Calculated properties

compound  symmetry  case  functional  unpaired electrons (charge 0)  unpaired electrons (charge -1)  unpaired electrons (charge -2)
monoclinic Ag2CdSiTeSe3  #8  vacancy on the Cd sublattice  r2SCAN+rVV10 with HSE06 band edges  0.00  1  0.00